We ran r2SCAN on Cu3P11 [Cm] and found that its hole effective mass at 13 degrees from the crystallographic c direction is 0.25 mₑ, its b-axis hole mass mh,b is 0.66 mₑ and its hole effective mass at 13° from the a* axis is 1.4 mₑ.
We ran Meep, on r²SCAN with the gap of HSE06 on SrMg2N2 [P-3m1] and found that its wire-grid polarizer extinction ratio at 193 nm is 40.4 dB and its wire-grid transmittance T at λ = 193 nm is 26 %.
When CuGaTeS [Cc] is calculated with Boltzmann equation in r²SCAN+rVV10, the wave-like tunneling fraction of the lattice thermal conductivity at 300 K from the Boltzmann transport equation with r2SCAN is 1.00 %, the ratio of κL in the most conductive direction to that in the least conductive at 300 K (Boltzmann transport, r²SCAN) is 1.27, the r2SCAN BTE phonon thermal conductivity κph in the direction of poorest heat conduction at 300 K is 7.80 W/m·K, the r2SCAN BTE mode-averaged phonon linewidth normalized by frequency at 300 K is 1.70 % and the average lattice thermal conductivity at 300 K from the Boltzmann transport equation with r2SCAN is 8.83 W/m·K.
We ran r2SCAN on MgZr₅In₆ intermetallic [C2/m] and found that its mean net atomic charge of Mg from Bader analysis is 1.46 e, its mean net atomic charge of Zr from Bader analysis is 0.86 e and its mean net atomic charge of In from Bader analysis is -0.96 e.
We ran r2SCAN on VMo5Rh6 [Immm] and found that its plasma frequency ωp is 6.76 eV, its r.m.s. Fermi speed is 6.53 ×10⁵ m/s, its figure of merit ρ0λ is 7.43 ×10⁻¹⁶ Ω m², its smallest intraband plasma frequency is 6.52 eV, its largest principal plasma frequency is 7.10 eV and its ρλ product along the best axis is 6.72 ×10⁻¹⁶ Ω m².
When Ag2CoSn [P63/mmc] is calculated with PBEsol (remark: doubtful), the maximum spin magnetic moment on a single atom is 0.302 Bohr magnetons.
We ran PBEsol on InAl5N4P2 [Cm] and found that its unit-cell parameter a is 12.77 Å, its unit-cell parameter b is 3.373 Å and its c lattice constant is 8.162 Å.
When TiHf₂VO₈ (titanium hafnium vanadium oxide) [C222] ((100) in-plane biaxial strain of +1%) is calculated with PBEsol+DMFT, the computed band-gap energy is 0.3 eV.
When NiCoPdS₄ (nickel cobalt palladium sulfide) [Imma] is calculated with HSE06, the computed band-gap energy is 0.0 eV.
We ran r²SCAN+rVV10 with HSE06 band edges on a Se-on-Bi antisite defect (Se_Bi) in Bi₂Se₂S [R3m] (position 3a, x/a = 0, y/b = 0, z/c = 0) (remark: further charges may be stable) and found that its zero-phonon line energy E_ZPL for capture of an electron by the defect with charge 0 is 0.58 eV, its lattice relaxation energy for electron capture by the 0 charge state is 0.53 eV, its average vibrational quantum for electron capture by a centre of charge 0 is 13 meV, its S (Huang–Rhys, lower bound) for e⁻ capture at q = 0 is 39.9 and its classical barrier for electron capture by multiphonon emission at a center of charge 0 is 0.00 eV.
When Ti₈C₅ (titanium carbide) [R3̄m] is calculated with r2SCAN, the shear modulus is 71.6 GPa, the Young's modulus E is 188 GPa, the Poisson's ratio σ is 0.31, the D_calc is 4.60 g/cm³, the incompressibility K is 160 GPa and the universal anisotropy index A^U is 4.1.
We ran HSE06+D3 on C₆H₆S₆ [P2₁/c] and found that its computed lowest direct band-gap energy E_dir is 3.539 eV.
We ran PBEsol on Fe2CoZn [P4mm] and found that its single-crystal elastic constant C12 is 165.0 GPa, its single-crystal elastic constant C13 is 168.1 GPa, its single-crystal elastic constant C33 is 228.7 GPa, its single-crystal elastic constant C44 is 126.7 GPa, its maximum spin magnetic moment on a single atom is 2.534 Bohr magnetons and its Poisson's ratio (Voigt–Reuss–Hill average) is 0.354.
When C₆HOF₅ [P2₁/c] is calculated with r²SCAN+rVV10, the me* is 0.64 mₑ.
When CaHfRuO6 [P-31c] is calculated with r2SCAN, the plasma frequency ωp is 1.11 eV, the r.m.s. Fermi speed is 1.14 ×10⁵ m/s, the figure of merit ρ0λ is 48.0 ×10⁻¹⁶ Ω m², the smallest intraband plasma frequency is 0.89 eV, the largest principal plasma frequency is 1.47 eV and the ρλ product along the best axis is 28.2 ×10⁻¹⁶ Ω m².
When Mg on Hf's site next to Ti on Hf's site in HfO2 [Pca21] is calculated with r2SCAN, the (2−/3−) CTL above the VBM is 3.75 eV.
We ran r²SCAN+rVV10 on C₂₈H₂₄N₂O₂S [C2] and found that its ∂Eg/∂p is -135 meV/GPa, its computed volumetric deformation potential of the energy gap is 1.57 eV, its computed aV (lowest direct gap) is 0.95 eV and its incompressibility K is 11.7 GPa.
We ran r²SCAN+rVV10 on C₁₈H₂₂CuN₄O₈ [P1̄] and found that its me* at 10° from [11̄0] is 13 mₑ.
When YSc₃Al₄ intermetallic [Pmma] is calculated with r2SCAN, the unscreened free-carrier plasma energy ħω_p is 2.90 eV, the smallest eigenvalue of the unscreened plasma frequency tensor is 2.72 eV, the first (lowest) plasmon energy is 14.27 eV, the opaque-surface solar absorptance α_sol is 44 %, the T_vis of a 10 nm film is 22 % and the hyperbolic spectral bandwidth Δ(ħω) is 0.00 eV.
When Hf₂TiNb₃O₉N₃ [P2₁] is calculated with HSE06, the magnetization M is 0.0 μ_B/atom.
When CaAl2Si6O16 [P1] is calculated with r2SCAN, the maximum Pockels coefficient r_max is 1.01 pm/V, the largest EO figure of merit n³r is 3.59 pm/V and the maximum n³r/ε with ε along the applied field is 0.72 pm/V.
When CaV₂(P₂O₇)₂ [P1̄] is calculated with r²SCAN+U, the C45 is 21.2 GPa, the C46 is 5.0 GPa and the C56 is 17.1 GPa.
When Li₂PbI₄ (lithium lead iodide) [C2/m] is calculated with r²SCAN+rVV10 shifted to the HSE06 gap, the photon energy at which the direct absorption coefficient reaches 1 μm⁻¹ is 3.31 eV, the computed absorption onset relative to the band gap is 0.19 eV, the photon energy at which the direct absorption coefficient reaches 10 μm⁻¹ is 3.75 eV, the 589 nm absorption coefficient due to k-conserving transitions is 0.00 per μm and the ideal solar cell efficiency for a 0.5 μm thick absorber with direct absorption only is 2.3 %.
We ran r2SCAN on ScNb₂Rh₉ intermetallic [P4/mmm] and found that its wavelength of the reflectance dip is 500 nm and its reflectance at the dip minimum is 57 %.
When holes in MgSnTe₂ (magnesium tin telluride) [R3̄m] is calculated with HSE06+SOC, the S (300 K, doping 1e+18 cm⁻³) is -65 μV K⁻¹, the S (300 K, doping 1e+19 cm⁻³) is 12 μV K⁻¹ and the S (300 K, doping 1e+20 cm⁻³) is 42 μV K⁻¹.
We ran PBEsol on KCuTe (potassium copper telluride) [P6₃/mmc] and found that its softest optical mode frequency at q = 0 (negative if unstable) is 34.38 cm-1, its isotropic average of the lattice thermal conductivity tensor at 300 K is 3.036 W/m·K, its κph(300 K) perpendicular to the c axis is 4.046 W/m·K, its κL along the c axis at 300 K is 1.017 W/m·K and its mean phonon thermal conductivity κph at 300 K, excluding phonon-isotope scattering is 3.081 W/m·K.
When AgH₂PO₄ [Fdd2] is calculated with HSE06, the atomic volume is 11 A^3/atom.
When W₂RhPt intermetallic [Pmm2] is calculated with r2SCAN (remark: metallic, and in good metals electrons carry most of the heat), the ratio of bulk to shear moduli (K/G) is 1.86, the compressional wave velocity is 5.45 km/s, the shear wave velocity is 3.05 km/s, the Debye sound velocity vD is 3.40 km/s, the Debye temperature is 411 K and the minimum lattice thermal conductivity κ_min is 1.1 W/m·K.
We ran DD-RSH-CAM on a S-on-As antisite defect (S_As) in As₂Se₂S [C2/m] (Wyckoff position 4i (0.11, 0, 0.42)) and found that its (1+/0) CTL above the VBM is 0.21 eV, its (1+/0) CTL below the CBM is 0.82 eV, its (0/1−) CTL above the VBM is 0.24 eV, its (0/1−) CTL below the CBM is 0.79 eV, its (1−/3−) CTL above the VBM is 0.74 eV and its (1−/3−) CTL below the CBM is 0.29 eV.
When Be₃SnS₂Te₂ [P3m1] (at 6 GPa) is calculated with PBEsol, the density of states N(E) averaged over approximately EF ± 0.2 eV is 0.204 states/eV per atom.
When a slab cut parallel to the (112̄0) plane of Ir₂CoAl intermetallic (roughly 8 Å in thickness, outermost Al sites occupied by Ag) is calculated with HSE06, the density of states N(E) averaged over approximately EF ± 0.2 eV is 0.442 states/eV per atom, the spin polarisation of the electronic states near the Fermi level is 5.79 % and the maximum spin magnetic moment on a single atom is 2.216 Bohr magnetons.
When KNaZrCl₆ (potassium sodium zirconium chloride) [P3̄1c] is calculated with r²SCAN+rVV10, the number of 3p electrons per potassium atom in filled states is 6.0, the potassium 3p band centre (filled states only, valence band top at zero) is -10.84 eV, the number of 4d electrons per zirconium atom in filled states is 2.3, the number of 3p electrons per chlorine atom in filled states is 5.5 and the chlorine 3p band centre (filled states only, valence band top at zero) is -1.09 eV.